Computed values

formula & space group & method & result \\
\hline
Ag2 Be1 Ge1 Se1 Te3 & P1 & DFT (LDA) & cell volume 203.5 Å³; number of formula units Z 1 \\
HgTi$_8$Sn$_{15}$O$_{32}$ & Cm & r2SCANh & volume of the unit cell 1690 Å³; number of formula units Z 2 \\